Simulation summary

According to r2SCAN, MgCdSi$_2$P$_4$ (space group I$\bar{4}$) has an E$_{form}$ of -0.41 eV atom⁻¹. At the r2SCANh level, Ca$_7$HgSi$_8$Te$_8$O$_{48}$ (space group P312) shows an E$_{form}$ of -2.21 eV atom⁻¹. According to r2SCAN, Pt5In2S6 (space group P21/c) has an E$_{form}$ of -0.51 eV atom⁻¹. According to r2SCAN+rVV10, Cs$_2$YCuI$_6$ (space group C2/m) has an E$_{form}$ of -1.38 eV atom⁻¹. At the r2SCAN+rVV10 level, BaAsH (space group P2$_1$/m) shows an E$_{form}$ of -0.91 eV atom⁻¹. At the SevenNet-l3i5 (machine-learned potential) level, Y$_3$SeS$_2$F$_3$ (space group R32) shows an E$_{form}$ of -2.92 eV atom⁻¹. At the r2SCAN level, cubic gallium nitride shows an E$_{form}$ of -0.62 eV atom⁻¹. As measured, GaN (P63mc) has a formation enthalpy of -0.817 eV/atom (N2 equilibrium pressure). According to r2SCAN+rVV10, C9H12Cl2NO4P (space group P-1) has an E$_{form}$ of -0.50 eV atom⁻¹.